DFT results

[r2SCAN] Cr2 Hg1 S4 in Fd-3m: energy of formation = -0.86 eV/atom